First-principles data

compound	space group	case	theory	remark	result	expt.
Se44Sb24Ge17Si15 glass	-	-	a learned potential	-	volumetric mass density 4.406 g cm⁻³; number density of atoms 32.949 atoms/nm³; mean coordination number ⟨r⟩ 2.963	-
In3Te2S	Imm2	-	DFT-r2SCAN	-	ρ_calc 6.06 g cm⁻³; energy above the convex hull of competing phases 136 meV/atom; cohesive energy per atom 2.87 eV/atom; density of states at the Fermi level 0.37 per eV per atom	-
Li8AlN	P3m1	-	DFT-r2SCAN	-	ρ_calc 0.87 g cm⁻³; energy above the convex hull of competing phases 49 meV/atom; cohesive energy per atom 2.38 eV/atom; density of states at the Fermi level 0.38 per eV per atom	-
Te67.2Si20Se12.8 glass	-	-	a learned potential	-	volumetric mass density 4.639 g cm⁻³; number density of atoms 27.534 atoms/nm³; mean coordination number ⟨r⟩ 2.499	-
FeSi3	Cmcm	-	DFT-r2SCAN	-	ρ_calc 4.39 g cm⁻³; energy above the convex hull of competing phases 125 meV/atom; cohesive energy per atom 4.76 eV/atom; density of states at the Fermi level 0.28 per eV per atom	-
CaAuZn	Pnma	-	DFT-r2SCAN	-	ρ_calc 7.940 g cm⁻³; mean nearest-neighbor separation 2.792 Å; lattice constant a 7.181 Å; b-axis length 4.524 Å; lattice parameter c 7.787 Å; Ca–neighbour distance averaged over the 16 closest atoms 3.352 Å	-
Ba2Pd2Sn	Immm	spin polarization neglected	DFT-r2SCAN	-	ρ_calc 7.15 g cm⁻³; cohesive energy per atom 3.80 eV/atom; density of states at the Fermi level 0.547 per eV per atom	-
Sc3BO6	Cmc2_1	-	DFT-r2SCAN	-	ρ_calc 3.98 g cm⁻³; energy above the convex hull of competing phases 56 meV/atom; cohesive energy per atom 7.04 eV/atom	-
Ga3O4	P-1	-	DFT-r2SCAN	-	ρ_calc 5.59 g cm⁻³; energy above the convex hull of competing phases 94 meV/atom; cohesive energy per atom 4.74 eV/atom	-
AlNbO3	P-6m2	-	DFT-r2SCAN	-	ρ_calc 5.50 g cm⁻³; energy above the convex hull of competing phases 0 meV/atom; cohesive energy per atom 6.66 eV/atom	-
BiVO4	Pnna	-	DFT-r2SCAN	elastically unstable	ρ_calc 6.91 g cm⁻³	BiVO4 (pucherite, Pbcn): density = 6.69 g/cm³
SrLa2NiTe5	P1	-	DFT-r2SCAN	-	ρ_calc 6.25 g cm⁻³; energy above the convex hull of competing phases 140 meV/atom; cohesive energy per atom 4.26 eV/atom; density of states at the Fermi level 0.11 per eV per atom	-
Ag2ZnSiSSe3	Cm	(001) plane strained biaxially by -2.4%	DFT-r2SCAN	-	ρ_calc 5.225 g cm⁻³; mean nearest-neighbor separation 2.326 Å; shortest Se–neighbor distance in the first coordination shell 2.228 Å; maximum first-shell bond length around selenium 3.479 Å; ε⊥ (normal to the (001) plane) 3.470 %	-
Sr2Ca3Ir2	C2/m	-	DFT-r2SCAN	-	ρ_calc 5.508 g cm⁻³; mean nearest-neighbor separation 2.975 Å; lattice constant a 11.98 Å; b-axis length 4.283 Å; lattice parameter c 8.640 Å; interaxial angle β in the conventional cell 112.4 °	-
FeAl2Si	P6_3/mmc	spin polarization neglected	DFT-r2SCAN	-	ρ_calc 4.36 g cm⁻³; cohesive energy per atom 4.37 eV/atom; density of states at the Fermi level 0.314 per eV per atom	-
tantalum digermanide	P6_222	-	DFT-r2SCAN	-	ρ_calc 11.27 g cm⁻³; mean nearest-neighbor separation 2.662 Å; lattice constant a 4.967 Å; lattice parameter c 6.751 Å; mean distance between the germanium site and the 10 closest atoms 2.787 Å	density = 11.392 g/cm³ (CrSi2 type, X-ray density), a = 4.958, c = 6.751 Å (CrSi2 type)